According to r2SCAN meta-GGA, tetragonal MoTa2B2 [P4/mbm] has an energy above hull of 0.0 meV/atom, a cohesive energy of 7.55 eV/atom, a states at Fermi level of 0.21 per eV per atom, an unenhanced Sommerfeld coefficient of 2.50 mJ/(mol K²), a density of 13.14 g/cm³ and a formation energy with spin-orbit coupling of -0.771 eV/atom.
At the r2SCAN meta-GGA level, MoMnCo21B6 [F-43m] shows an energy above hull of 35 meV/atom, a cohesive energy of 5.13 eV/atom, a states at Fermi level of 0.68 per eV per atom, an unenhanced Sommerfeld coefficient of 46.7 mJ/(mol K²) and a density of 8.56 g/cm³.
At the r2SCAN meta-GGA level, tetragonal ZnPd4Ba2As3 [P-4m2] shows an energy above hull of 68 meV/atom, a cohesive energy of 3.86 eV/atom, a states at Fermi level of 0.52 per eV per atom, an unenhanced Sommerfeld coefficient of 12.2 mJ/(mol K²) and a density of 7.87 g/cm³.
At the r2SCAN meta-GGA level, monoclinic Ir2Co5 [C2/m] shows an energy above hull of 36 meV/atom, a cohesive energy of 5.38 eV/atom, a states at Fermi level of 0.76 per eV per atom, an unenhanced Sommerfeld coefficient of 12.53 mJ/(mol K²), a density of 13.25 g/cm³ and a formation energy with spin-orbit coupling of 0.034 eV/atom.
According to r²SCAN+rVV10, orthorhombic Y2Te5 [Cmcm] has an energy above hull of 12 meV/atom, a cohesive energy of 4.24 eV/atom, a states at Fermi level of 0.16 per eV per atom, an unenhanced Sommerfeld coefficient of 2.59 mJ/(mol K²), a density of 6.55 g/cm³ and a formation energy with spin-orbit coupling of -1.206 eV/atom.
According to r2SCAN meta-GGA, orthorhombic Rh2NiLa2 [Cmce] has an energy above hull of 53 meV/atom, a cohesive energy of 5.29 eV/atom, a states at Fermi level of 0.45 per eV per atom, an unenhanced Sommerfeld coefficient of 5.25 mJ/(mol K²) and a density of 8.73 g/cm³.
According to r²SCAN+rVV10, rhombohedral Ag8CaTe6 [R-3] has an energy above hull of 60 meV/atom, a cohesive energy of 3.10 eV/atom, a states at Fermi level of 0.50 per eV per atom, an unenhanced Sommerfeld coefficient of 17.7 mJ/(mol K²), a density of 7.30 g/cm³ and a formation energy with spin-orbit coupling of -0.263 eV/atom.
According to r2SCAN meta-GGA, B11 CuTi has an energy above hull of 0.0 meV/atom, a cohesive energy of 4.43 eV/atom, a states at Fermi level of 0.58 per eV per atom, an unenhanced Sommerfeld coefficient of 2.76 mJ/(mol K²) and a density of 6.56 g/cm³. As measured, Cu0.5Ti0.5 (alloy, amorphous) has a Sommerfeld coefficient of 4.24 mJ/(mol K²) (melt-spun ribbon, pulse calorimetry). As measured, Ti50Cu50 (amorphous) has a density of 6.25 g/cm³.
At the r2SCAN meta-GGA level, ZrCuAs2 [I4/mmm] shows an energy above hull of 106 meV/atom, a cohesive energy of 4.45 eV/atom, a states at Fermi level of 0.32 per eV per atom, an unenhanced Sommerfeld coefficient of 3.04 mJ/(mol K²) and a density of 7.44 g/cm³.
At the r2SCAN meta-GGA level, monoclinic Rh6RuCr3 [P2_1/m] shows an energy above hull of 27 meV/atom, a cohesive energy of 5.05 eV/atom, a states at Fermi level of 0.93 per eV per atom, an unenhanced Sommerfeld coefficient of 21.9 mJ/(mol K²) and a density of 10.73 g/cm³.
According to r2SCAN meta-GGA, orthorhombic AuAg14Pt [Amm2] has an energy above hull of 10 meV/atom, a cohesive energy of 3.10 eV/atom, a states at Fermi level of 0.30 per eV per atom, an unenhanced Sommerfeld coefficient of 11.2 mJ/(mol K²), a density of 11.53 g/cm³ and a formation energy with spin-orbit coupling of -0.016 eV/atom.
According to r2SCAN meta-GGA, orthorhombic SnGaAu4 [Cmc2_1] has an energy above hull of 53 meV/atom, a cohesive energy of 3.37 eV/atom, a states at Fermi level of 0.35 per eV per atom, an unenhanced Sommerfeld coefficient of 4.98 mJ/(mol K²), a density of 13.88 g/cm³ and a formation energy with spin-orbit coupling of -0.068 eV/atom.
According to r2SCAN meta-GGA, Zr2TaAlB8 [P6/mmm] has an energy above hull of 52 meV/atom, a cohesive energy of 6.73 eV/atom, a states at Fermi level of 0.19 per eV per atom, an unenhanced Sommerfeld coefficient of 5.5 mJ/(mol K²), a density of 6.92 g/cm³ and a formation energy with spin-orbit coupling of -0.693 eV/atom.
According to r2SCAN meta-GGA, orthorhombic Pt6PdMg5 [Immm] has an energy above hull of 2 meV/atom, a cohesive energy of 4.69 eV/atom, a states at Fermi level of 0.31 per eV per atom, an unenhanced Sommerfeld coefficient of 8.9 mJ/(mol K²), a density of 12.58 g/cm³ and a formation energy with spin-orbit coupling of -0.764 eV/atom.
At the r2SCAN meta-GGA level, rhombohedral ZnPt6Ca2B [R-3m] shows an energy above hull of 87 meV/atom, a cohesive energy of 5.35 eV/atom, a states at Fermi level of 0.32 per eV per atom, an unenhanced Sommerfeld coefficient of 7.6 mJ/(mol K²), a density of 12.46 g/cm³ and a formation energy with spin-orbit coupling of -0.721 eV/atom.
At the r2SCAN meta-GGA level, orthorhombic Ga2Ag5Ba [Immm] shows an energy above hull of 77 meV/atom, a cohesive energy of 2.90 eV/atom, a states at Fermi level of 0.43 per eV per atom, an unenhanced Sommerfeld coefficient of 8.08 mJ/(mol K²) and a density of 7.90 g/cm³.
At the r2SCAN meta-GGA level, orthorhombic Pt3NbTa2 [Pmma] shows an energy above hull of 4 meV/atom, a cohesive energy of 7.26 eV/atom, a states at Fermi level of 0.47 per eV per atom, an unenhanced Sommerfeld coefficient of 6.66 mJ/(mol K²), a density of 17.82 g/cm³ and a formation energy with spin-orbit coupling of -0.696 eV/atom.
At the r2SCAN meta-GGA level, Ti2Pd9Au [P4/mmm] shows an energy above hull of 0.0 meV/atom, a cohesive energy of 4.64 eV/atom, a states at Fermi level of 0.47 per eV per atom, an unenhanced Sommerfeld coefficient of 13.3 mJ/(mol K²), a density of 11.5 g/cm³ and a formation energy with spin-orbit coupling of -0.498 eV/atom.
According to r2SCAN meta-GGA, tetragonal Au2RhZr [I-4m2] has an energy above hull of 11 meV/atom, a cohesive energy of 5.12 eV/atom, a states at Fermi level of 0.33 per eV per atom, an unenhanced Sommerfeld coefficient of 3.08 mJ/(mol K²), a density of 14.34 g/cm³ and a formation energy with spin-orbit coupling of -0.649 eV/atom.
At the r2SCAN meta-GGA level, orthorhombic AlAu3Mg2Gd3 [Amm2] shows an energy above hull of 0.0 meV/atom, a cohesive energy of 4.00 eV/atom, a states at Fermi level of 0.63 per eV per atom, an unenhanced Sommerfeld coefficient of 13.32 mJ/(mol K²), a density of 9.35 g/cm³ and a formation energy with spin-orbit coupling of -0.770 eV/atom.
According to r2SCAN meta-GGA, MnCo [Imma] has an energy above hull of 90 meV/atom, a cohesive energy of 4.08 eV/atom, a states at Fermi level of 0.46 per eV per atom, an unenhanced Sommerfeld coefficient of 2.18 mJ/(mol K²) and a density of 7.63 g/cm³.
At the r2SCAN meta-GGA level, orthorhombic Ga5Rh6Cr [Cmmm] shows an energy above hull of 0.0 meV/atom, a cohesive energy of 4.86 eV/atom, a states at Fermi level of 0.40 per eV per atom, an unenhanced Sommerfeld coefficient of 11.2 mJ/(mol K²) and a density of 10.38 g/cm³.
At the r²SCAN+rVV10 level, monoclinic YLa5P6 [C2/m] shows an energy above hull of 15 meV/atom, a cohesive energy of 5.71 eV/atom, a states at Fermi level of 0.02 per eV per atom, an unenhanced Sommerfeld coefficient of 0.7 mJ/(mol K²) and a density of 4.99 g/cm³.
At the r²SCAN+rVV10 level, Y4Sb2PS [P2/m] shows an energy above hull of 56 meV/atom, a cohesive energy of 5.43 eV/atom, a states at Fermi level of 0.24 per eV per atom, an unenhanced Sommerfeld coefficient of 4.48 mJ/(mol K²), a density of 5.39 g/cm³ and a formation energy with spin-orbit coupling of -1.732 eV/atom.